monoclinic La$_5$Ir$_2$ [C2/c] was studied in PBEsol+DMFT at 600 K with a fixed double counting, where its magnetic-ion share of the DMFT DOS at the gap edge where that share is smaller (0 if gapless or if a wide band sets the gap) equals 0.00 % and its electronic heat capacity coefficient by DMFT equals 18.27 mJ/(mol K²).